Computed values

DFT-r2SCAN run on NbAg3Au [Cm] finished: cell volume V (Z = 2) = 173.0 Å³, volume per atom = 17.30 Å³